DFT results

When a phosphorus interstitial defect in Hg2CdTe3 (Cc) is calculated with r2SCAN+rVV10, the binding energy of a single interstitial P atom is -2.21 eV.

We ran r²SCAN on a phosphorus interstitial defect in wolframite-type scandium niobate (P2/c) (remark: with the framework broken) and found that its binding energy of a single interstitial P atom is -4.51 eV.